amorphous Al53Hf29Si18 oxide
functional: r²SCAN+rVV10
remark: a learned potential made the glass
300 K min. thermal conductivity (Cahill-Pohl): 1.1 W m⁻¹ K⁻¹
Cahill-Pohl minimum thermal conductivity at high temperature: 1.3 W m⁻¹ K⁻¹
longitudinal acoustic velocity: 5.86 km/s
transverse sound velocity: 3.15 km/s

triclinic C$_{15}$H$_{20}$Cl$_{2}$N$_{2}$Ru in #2
functional: HSE
computed min. direct gap: 3.63 eV
computed E$_{g}$^SOC: 3.58 eV

tetragonal Al3 Ho4 Li1 in #139
functional: GGA-PBEsol
phonon-limited resistivity along the most conductive direction at 300 K: 38.62 μΩ-cm
resistivity anisotropy ρ$_{max}$/ρ$_{min}$: 2.00
phonon-limited electrical resistivity at 77 K from the Ziman formula: 10.59 μΩ-cm
temperature coefficient of the phonon-limited resistivity at 300 K: 0.358 % per K
electron mean free time in the Drude model at 300 K: 18.7 fs
DFT-PBEsol intraband plasma frequency: 2.13 eV

monoclinic C$_{4}$H$_{6}$O$_{7}$Sr in #4, (100)-oriented surface, terminated by O over half a layer of H and H, from the bulk band edges
functional: HSE
surface ionization energy: 7.78 eV

PbCd3Se3Te in Pmm2, +1.5% biaxial strain in the (010) plane
functional: r²SCAN+rVV10
volume: 32.8 A^3/atom

tetragonal Fe2 Nb1 Pd9 in #123
functional: r²SCAN
ΔE$_{f}$: -0.26 eV per atom

film of monoclinic titanium trisulfide (001) on hexagonal tungsten disulfide (0001)
functional: r²SCAN+rVV10
work of separation per unit area: 0.31 J/m2
closest atomic contact across the interface: 3.40 Å
interface dipole: 0.00 eV

tetragonal BaC$_{2}$ in #139
functional: r²SCAN
volume: 23.1 A^3/atom

monoclinic I1 Mg1 S2 Sb1 in #12
functional: r²SCAN+rVV10
effective hole mass 4° away from the [101] direction: 0.52 m_e
m$_{h}$* (∥ b): 0.77 m_e
effective hole mass 12° away from the [10−1] direction: 4.0 m_e

monoclinic Ag2 Al1 Y3 in #12
functional: r²SCAN
bulk modulus K: 70 GPa

Cs3Ca2NpSe6 in C2/m
functional: r²SCAN+rVV10 shifted to the HSE06 gap
computed E$_{onset}$ − E$_{g}$: 0.34 eV
direct optical absorption onset E$_{onset}$ at 10 μm⁻¹: 2.13 eV
α at 589 nm (direct transitions only): 6.0 per μm
ideal solar cell efficiency η (thickness L = 0.5 μm, direct absorption): 21.3 %

orthorhombic Ba2 Cu5 Ga4 in #69
functional: r²SCAN
main component V$_{zz}$ of the EFG tensor at Ba: 10.5 ×10²¹ V/m²
electric field gradient asymmetry η at the barium nucleus: 0.99
magnitude of the Ba quadrupole coupling constant: 60.1 MHz
frequency of the uppermost Ba NQR line: 34.6 MHz
main component V$_{zz}$ of the EFG tensor at Ga: -6.11 ×10²¹ V/m²
electric field gradient asymmetry η at the gallium nucleus: 0.29

cubic Co1 S1 Sb1 in #198
functional: r²SCAN
average QTAIM atomic volume of Co: 11.5 Å^3
average QTAIM atomic volume of Sb: 19.9 Å^3
average QTAIM atomic volume of S: 18.2 Å^3

clinoferrosilite (FeSiO$_{3}$)
functional: r²SCAN+U
Néel point: 23 K
molecular-field ordering temperature: 50 K
Weiss temperature θ$_{W}$: 34 K
bandwidth of spin-wave excitations: 12 meV
spin-wave velocity v$_{sw}$ (maximum): 0.52 km/s
slowest spin-wave velocity v$_{sw}$: 0.41 km/s
observed: FeSiO3 (orthoferrosilite, orthorhombic pyroxene, Pbca): Curie-Weiss temperature 30 K; FeSiO3 (orthopyroxene, Pbca): Néel temperature 37 K (Mössbauer spectroscopy)

cubic hafnium nitride (100) on top of cubic Li$_{2}$AgSb (110)
functional: r²SCAN+rVV10 with HSE06 band edges
remark: this method failed a lab check: a barrier's change between two metals on one substrate
n-type Schottky barrier: 0.99 eV
p-type Schottky barrier: -0.32 eV

orthorhombic Br3 Cs1 in #62
functional: r²SCAN
electronic band gap at the r2SCAN level without SOC: 2.44 eV